DFT results

At the PET-MAD-S 1.6 (machine-learned potential) level, InVO4 in I41/amd shows a volume of the conventional unit cell of 293.5 Å³ and a number of atoms in the cell of 24.

According to WC, Rb<sub>2</sub>AuF (rubidium gold fluoride) in Cmcm has a unit cell volume of 465.8 Å³, a number of formula units Z of 4 and a volume per atom of 29.11 Å³.

At the PBEsol level, Ga<sub>3</sub>InP<sub>2</sub>Sb<sub>2</sub> in P-4m2 shows a volume of the conventional unit cell of 203.9 Å³ and a number of formula units Z of 1.

According to PBEsol, BrF<sub>6</sub>K in R-3 has a unit cell volume (hexagonal axes, 24 atoms) of 363.3 Å³ and a volume per atom of 15.14 Å³.

According to r2SCAN, Pt<sub>2</sub>HfSi (platinum hafnium silicide) in Cmcm has a unit cell volume (Z = 4) of 253.6 Å³.

At the SevenNet-0 (machine-learned potential) level, GeMg<sub>2</sub>O<sub>6</sub>Sn in R3 shows a cell volume V (hexagonal axes) of 327.0 Å³ and a number of formula units Z of 3.

At the HSE06+D3 level, SiTe in C2 shows a cell volume of 248.8 Å³ and a number of atoms in the cell of 8.

At the SevenNet-0 (machine-learned potential) level, Ba<sub>2</sub>Pd<sub>4</sub>BiAs<sub>3</sub> (barium palladium bismuth arsenide) in I4mm shows a cell volume V of 499.9 Å³ and a number of atoms in the cell of 20.